## Ba1 Bi2 Pd1 Rh1 in P-1
WC results
density of states N(E) averaged over approximately E_F ± 0.4 eV: 0.607 states/eV per atom

## Ag5 Au2 Na1 in Cmmm
BEEF-vdW results
density of states N(E) averaged over approximately E_F ± 0.4 eV: 0.270 states/eV per atom

## Co2 Ge1 Mn1 in P4/mmm
MVS results
density of states N(E) averaged over approximately E_F ± 0.4 eV: 0.706 states/eV per atom
electron spin polarization in an energy window around E_F: -23.00 %
maximum spin magnetic moment on a single atom: 3.319 μB
lab value: Co2 Ge1 Mn1 (Fm-3m): ordered moment 3.61 μB (for Mn, spin moment, neutron scattering)

## C1 Si5 in Cm, Sb_Si (site 5 of 10), 3.33% Sb substitution
PBEsol results
density of states N(E) averaged over approximately E_F ± 0.4 eV: 0.123 states/eV per atom

## Ir6 Mo1 V1 in P-6m2, Cu_Ir (site 2 of 2), 8.33% Cu substitution
LDA results
density of states N(E) averaged over approximately E_F ± 0.4 eV: 0.627 states/eV per atom

## Ir1 Sn2 in Fm-3m
AM05 results
density of states N(E) averaged over approximately E_F ± 0.4 eV: 0.442 states/eV per atom

## Hf3C2Sb in P63/mmc
r2SCAN results
density of states N(E) averaged over approximately E_F ± 0.4 eV: 0.323 states/eV per atom

## MgZrPdCu in F-43m, neutral Zr vacancy, 32-atom cell
HSE03 results
density of states N(E) averaged over approximately E_F ± 0.4 eV: 0.564 states/eV per atom

## Ti5Ru2C3 in R-3m, neutral Ti vacancy (site 3 of 3), 40-atom cell
r2SCAN results
density of states N(E) averaged over approximately E_F ± 0.4 eV: 0.489 states/eV per atom

## Mn2Pd3Al in P4mm, spins ferromagnetic
WC results
density of states N(E) averaged over approximately E_F ± 0.4 eV: 0.572 states/eV per atom
electron spin polarization in an energy window around E_F: -10.74 %
maximum spin magnetic moment on a single atom: 3.702 μB

## Ga3 Mg2 Mn1 in R-3m
PBEsol results
density of states N(E) averaged over approximately E_F ± 0.4 eV: 0.399 states/eV per atom
maximum spin magnetic moment on a single atom: 2.094 μB

## Ag3O in P-31m, neutral O vacancy, 24-atom cell
HSE06 results
density of states N(E) averaged over approximately E_F ± 0.4 eV: 0.103 states/eV per atom

## Co2 Mn1 Sn1 in P4/mmm
PBEsol results
density of states N(E) averaged over approximately E_F ± 0.4 eV: 0.559 states/eV per atom
electron spin polarization in an energy window around E_F: 30.12 %
maximum spin magnetic moment on a single atom: 3.172 μB
lab value: Co2 Mn1 Sn1 (L2_1, Fm-3m): ordered moment 3.6 μB (for Mn)

## Ag4 Sr1 in I4/mmm, Va_Ag^{0} (8-fold site), 25-atom simulation cell
PBEsol results
density of states N(E) averaged over approximately E_F ± 0.4 eV: 0.358 states/eV per atom

## RuO2 (ruthenium dioxide) in Pnnm, in the RuN2 lattice
HSE06 results
density of states N(E) averaged over approximately E_F ± 0.4 eV: 0.378 states/eV per atom
highest Γ-point phonon frequency of the simulation cell: 846.9 cm-1

## Au3 Ge1 Sr1 in C2/m, Va_Ge^{0}, 30-atom simulation cell
vdW-DF3-opt2 results
density of states N(E) averaged over approximately E_F ± 0.4 eV: 0.358 states/eV per atom